Simulation summary

Calculations on the tetragonal MgGeP2(101)/tetragonal AgAlSe2(101) heterojunction, fit 4 with r2SCAN+rVV10 (remark: this method missed its lab check) yield a valence offset (film less substrate) of -0.11 eV and a conduction offset (film less substrate) of -0.20 eV.